Calculated properties

r2SCAN meta-GGA predicts that Ca$_3$SiF$_2$ (Cmcm) has a unit cell volume of 512.9 Å³ and a number of atoms in the cell of 24.
r2SCAN meta-GGA gives the lithium manganese nitride Li$_3$MnN$_2$ (Cmcm) a unit cell volume (24 atoms) of 255.1 Å³.
PBE+D3(BJ) predicts that the tungsten rhenium selenide WReSe$_4$ (P$\bar{1}$) has a unit cell volume of 246.1 Å³ and a number of atoms in the cell of 12.
HSEsol predicts that intermetallic CoPt (Pmma) has a unit cell volume (Z = 2) of 54.82 Å³ and a volume per atom of 13.70 Å³.
r²SCAN+rVV10 gives the zinc antimonide ZnSb$_2$ (P4$_2$/ncm) a unit cell volume of 374.4 Å³ and a number of atoms in the cell of 12.
SevenNet-0 (machine-learned potential) predicts that defect chalcopyrite CdGa$_2$Te$_4$ has a unit cell volume of 469.6 Å³ and a number of formula units Z of 2.
DFT (PBEsol) gives MoPt2-type CrNi$_2$ a unit cell volume of 63.14 Å³ and a number of atoms in the cell of 6.
r2SCAN meta-GGA gives the zirconium niobium carbide Zr$_3$Nb$_3$C$_4$ (C2) a unit cell volume of 283.1 Å³ and a number of atoms in the cell of 20.